DFT results

With DFT (r2SCAN), we obtain for monoclinic Ba3ScAl2O8 (C2/m) an electrons per atom (filled shells, O 2p) of 5.2 and a band centre from the valence band top (filled shells, O 2p) of -1.59 eV.

Calculations on Cu9Ag (C2/m) (slab: large) with DFT (r2SCAN) yield an adsorption energy of H2O by r2SCAN of -0.48 eV, an adsorption energy of NH3 by r2SCAN of -0.76 eV and an adsorption energy of H2O less that of NH3 by r2SCAN of 0.277 eV.

Calculations on tetragonal CoAg2AuIn2 (P-4m2) with DFT (LDA) yield a density of states within about 0.2 eV of the Fermi level of 0.416 states/eV per atom.

Calculations on interstitial Lu in X2-Lu2SiO5 (C2/c) with r²SCAN with HSE06 band edges yield a zero phonon line (hole capture at charge +2) of 4.61 eV, a relaxation energy (hole capture at charge +2) of 1.00 eV, a mean phonon energy (hole capture at charge +2) of 66 meV, a lower bound on the Huang Rhys factor (hole capture at charge +2) of 15.1 and an emission peak if radiative (hole capture at charge +2) of 3.61 eV.

Calculations on tetragonal Sr3CaS3O (P4/mmm) with DFT (PBEsol) yield a formation energy of -2.19 eV per atom.

With hybrid DFT (HSE06), we obtain for La at the Ca position in orthorhombic Ca3SiO (Imma) (site 4e at 0 0.25 0.04) a transition level above valence band (+1/0) of 0.59 eV and a transition level below conduction band (+1/0) of 0.00 eV.

With DFT (r2SCAN), we obtain for triclinic Cu3MgV4O14 (P1) an elastic constant (C44) of 48.9 GPa, an elastic constant (C55) of 47.4 GPa, an elastic constant (C66) of 29.1 GPa, an elastic constant (C14) of 0.2 GPa, an elastic constant (C15) of -11.0 GPa and an elastic constant (C16) of -23.2 GPa.

Calculations on triclinic LiV4O10 (P1) with r²SCAN+U yield an energy above hull of 50 meV/atom and a density of 2.93 g/cm³.

With PBEsol+DMFT, we obtain for monoclinic La2CrMoO8 (C2) (+3% uniaxial strain along [001], other dimensions held) a largest lasting moment of a d shell in the paramagnet of 1.848 μB and a largest instantaneous moment of a d shell of 2.241 μB.

Calculations on the (100) tetragonal V8Au surface (I4/mmm) (13.3 Å film) with MACE-MPA-0 (machine-learned potential) yield a surface energy of 2.58 J/m².

Calculations on C12H32Br2CuO10 (P-1) with r²SCAN+rVV10 yield an energy above hull of 163 meV/atom, a cohesive energy of 4.06 eV/atom and a density of 1.84 g/cm³.

Calculations on monoclinic Na2PaPuSe4 (P2/m) with r²SCAN+rVV10 yield a sizes of spin moments (with spin-orbit coupling, Pa) of 1.12 μB, a sizes of spin moments (with spin-orbit coupling, Pu) of 4.84 μB and a net spin moment (with spin-orbit coupling) of 6.77 μB per formula unit.

Calculations on triclinic BaMn2(P2O7)2 (P-1) with r²SCAN+U yield a vibrational free energy (50 K) of 92 meV/atom, a vibrational free energy (100 K) of 91 meV/atom, a vibrational free energy (200 K) of 83 meV/atom, a vibrational free energy (298 K) of 70 meV/atom, a vibrational free energy (600 K) of -4 meV/atom and a vibrational free energy (1000 K) of -152 meV/atom.

Calculations on PrScO3 (Pnma) with DFT (r2SCAN) yield a bulk modulus of 172 GPa.

Calculations on tetragonal Ca6N2Te3 (I4/mmm) with r²SCAN+rVV10 shifted to the HSE06 gap yield a refractive index at 589 nm (across c) of 2.57 and a refractive index at 589 nm (along c) of 2.80.

With DFT (r2SCAN), we obtain for tetragonal SrLa2Zn (P4/mmm) a quadrupole coupling size (La) of 50.1 MHz, a highest NQR line (La) of 10.7 MHz, a field gradient Vzz (Zn) of 1.23 ×10²¹ V/m², a field gradient's asymmetry (Zn) of 0.00, a quadrupole coupling size (Zn) of 3.61 MHz and a highest NQR line (Zn) of 1.08 MHz.